According to evGW0@r2SCAN, HfPtS6Zr (Cm) has a calculated band gap of 2.15 eV.
According to r2SCAN+rVV10, Zr3O(10-11) grown on HgF2(100) has a shortest film–substrate distance of 1.93 Å and an interfacial dipole shift of -3.71 eV.
According to DFT-r2SCAN, HgS3Zn2 (C2) has a lowest zone-center optical phonon frequency (negative if imaginary) of 46.79 cm-1, a lattice thermal conductivity at 300 K, averaged over x, y and z of 3.324 W/mK and a lattice thermal conductivity (κ_xx + κ_yy + κ_zz)/3 at 300 K with one isotope per element of 3.360 W/mK.
According to DFT-r2SCAN, CaGe2Ru2 (Fddd) has a wavelength of the dip in R(λ) of 660 nm and a reflectance R(λ_dip) of 41 %.
According to r2SCAN+U, NiO13Te6 (R-3) (at 300 K) has a wavenumber below which vibrational modes carry 50% of the heat current of 34 cm-1 and a wavenumber below which vibrational modes carry 90% of the heat current of 131 cm-1.
According to DFT-HSE06, the Zr(Sc)-Zr(Sc) complex in cubic O3Sc2 has a net spin magnetic moment m_s at defect charge +2 of 0 μ_B, a net spin magnetic moment m_s at defect charge 0 of 0 μ_B, a net spin magnetic moment m_s at defect charge -1 of 1 μ_B and a net spin magnetic moment m_s at defect charge -2 of 0 μ_B.
According to r2SCAN+rVV10, AgGaSe2 (P-4m2) has a Ga–Se nearest-neighbor distance of 2.43 Å and an Ag–Se nearest-neighbor distance of 2.62 Å.
According to DFT-r2SCAN, recoil-free γ-ray resonance absorption by tin-119 in Ag4SnZn (P4/mmm) has a Sn isomer shift δ (vs. CaSnO3 or SnO2) of 2.52 mm/s and a quadrupole splitting ΔE_Q of Sn of -0.05 mm/s.
According to r2SCAN+rVV10, CuSb6O8(SO4)2 (P-1) has a 2p-projected electron count per O site in the occupied bands of 5.0, a normalized first moment of the occupied O 2p projected density of states about the VBM of -3.51 eV, a 3p-projected electron count per S site in the occupied bands of 1.2 and a normalized first moment of the occupied S 3p projected density of states about the VBM of -6.59 eV.
At the r2SCAN+rVV10 level, the (010) surface of Ba3NbP3O (Pnma) (ending in Ba over P) shows a surface energy per unit area of 0.68 J m⁻².
According to r2SCAN+rVV10, I4/mmm HfH2(101) on P-1 CaGe2O5(100) (remark: this method failed a lab check: work of separation) has a work of separation of 1.70 J m⁻².
At the DFT-r2SCAN level, Ba2NbO6Tb (I4/m) shows an energy offset between the first and second valence bands of 0.00 eV.
At the DFT-HSE06 level, the (10-11) As2CoO6 surface (P-31m) (12.1 Å film) (remark: not the ground state) shows a calculated band gap of 3.84 eV.
According to optB86b-vdW, CuTa2S4 (P3m1) has an exfoliation energy normalised by in-plane area of 28.7 meV Å⁻².
According to DFT-r2SCAN, Cu5ZnGe (Cmmm) has an imaginary part of the interband dielectric function at 0.5 eV of 73, an imaginary part of the interband dielectric function at 0.75 eV of 60, an imaginary part of the interband dielectric function at 1 eV of 44, an imaginary part of the interband dielectric function at 1.25 eV of 25, an imaginary part of the interband dielectric function at 1.5 eV of 19 and an imaginary part of the interband dielectric function at 2 eV of 9.8.
According to PET-OMat-S+D3(BJ) (machine-learned potential), Be2Cd2S3Se (R3m) has a formation energy from the elements of -0.71 eV/atom.